Computed values

formula & space group & functional & mean Bader charge (Mg) [e] & mean Bader charge (Ir) [e] & mean Bader charge (Zn) [e] \\
\hline
Mg6Ir5Zn & Cmmm & r2SCAN & 1.61 & -1.86 & -0.38 \\